{"compound": "GaN", "system": "-2% biaxial strain in the (0001) plane", "method": "PBEsol", "remark": "doubtful", "strain normal to the (0001) plane [%]": 1.027}